1. monoclinic As1 O3 Ti1 in No. 15: r2SCAN+U+rVV10 unit-cell volume 504.4 Å³, number of formula units Z 8, volume per atom 12.61 Å³
2. monoclinic C12 Cl8 N4 S2 in No. 12: r2SCAN+D3(BJ) cell volume V 868.2 Å³, number of atoms in the cell 52
3. trigonal B2 Fe3 O9 Tl3 in No. 150: r2SCAN cell volume (Z = 1) 233.8 Å³
4. Cd4SSe2Te in Amm2: r2SCAN unit cell volume (16 atoms) 471.3 Å³
5. dolomite-type BaB₂TiO₆ in No. 148: HSE06 unit cell volume (hexagonal axes) 362.1 Å³, number of formula units Z 3
6. orthorhombic Mo3 S8 W1 in No. 25: MACE-MPA-0+D3(BJ) (machine-learned potential) unit cell volume 214.4 Å³, number of formula units Z 1
7. Er4Sb3 in I-43d: r2SCAN+rVV10 unit cell volume (Z = 4) 736.7 Å³
8. orthorhombic Al1 B7 N8 in No. 25: GFN1-xTB (tight binding) (remark: doubtful: it relaxed to a cell whose proportions differ from the given one's by over 8%) unit cell volume 170.2 Å³, number of atoms in the cell 16, volume per atom 10.64 Å³
9. trigonal Br2 Sr1 in No. 164: PBE conventional cell volume 129.8 Å³, number of formula units Z 1
10. V2CrMo2 in I4mm: r2SCAN+rVV10 cell volume V 136.4 Å³, number of atoms in the cell 10
11. hexagonal Nb1 S4 Ta1 in No. 187: r2SCAN+rVV10 conventional cell volume 116.8 Å³, number of formula units Z 1
12. Ac2ScCrO6 in P21/c: r2SCAN+U cell volume 261.0 Å³, number of atoms in the cell 20
13. monoclinic Nb1 S10 Ta2 V1 in No. 6: rVV10 conventional cell volume (Z = 1) 383.9 Å³, volume per atom 27.42 Å³
14. Y2TaSbO8 in Cm: PBE conventional cell volume (24 atoms) 322.9 Å³, volume per atom 13.45 Å³
15. cubic Hf1 Mn4 Zn1 in No. 216: r2SCAN volume of the conventional unit cell 305.1 Å³, number of atoms in the cell 24
16. orthorhombic Cu1 Ru1 Y1 in No. 74: r2SCAN volume of the conventional unit cell 203.6 Å³, number of atoms in the cell 12
17. monoclinic Ga2 Mn3 O8 in No. 12: r2SCAN unit cell volume (26 atoms) 280.8 Å³, volume per atom 10.80 Å³
18. Ni6Ag2SnPb11 in Pm: HSE12 unit-cell volume 442.0 Å³, number of formula units Z 1
19. monoclinic Hf2 O6 Sn1 in No. 14: r2SCAN+rVV10 volume of the conventional unit cell 416.2 Å³, number of atoms in the cell 36
20. CuMgZn2S4 in I-42m: r2SCAN cell volume V (Z = 2) 317.4 Å³
21. MgAu14In in Amm2: r2SCAN volume of the unit cell 569.9 Å³, number of formula units Z 2
22. monoclinic ordered Zr₀.₅Ti₀.₅Se₂ in No. 10: r2SCAN+rVV10 cell volume (6 atoms) 143.6 Å³, volume per atom 23.93 Å³
23. rhombohedral Ca2 I1 P1 in No. 166: r2SCAN+rVV10 unit cell volume (hexagonal axes) 350.8 Å³, number of formula units Z 3
24. tetragonal Pt1 Se1 in No. 131: r2SCAN conventional cell volume (4 atoms) 86.60 Å³
25. face-centered cubic Pb: PBE conventional cell volume (4 atoms) 128.4 Å³
26. rhombohedral Ni17 Y2 in No. 166: r2SCAN volume of the unit cell (hexagonal axes, 57 atoms) 698.8 Å³, volume per atom 12.26 Å³
27. monoclinic Cs1 F6 Lu1 Rb2 in No. 14: r2SCAN volume of the unit cell 846.0 Å³, number of formula units Z 4
28. rhombohedral Bi2 Cs1 Li1 O6 in No. 155: PBEsol volume of the conventional unit cell (hexagonal axes) 437.7 Å³, number of atoms in the cell 30, volume per atom 14.59 Å³
29. LiMnF4 in C2/m: r2SCAN volume of the unit cell (Z = 2) 129.1 Å³, volume per atom 10.76 Å³
30. monoclinic Cr2 S4 V1 in No. 12: r2SCAN unit cell volume 236.0 Å³, number of atoms in the cell 14
31. SrAgAs in P-6m2: PET-OMAD-S (machine-learned potential) cell volume 73.54 Å³, number of formula units Z 1
32. trigonal Ge2 Na4 P3 Zn3 in No. 156: r2SCAN+rVV10 unit-cell volume (Z = 1) 248.2 Å³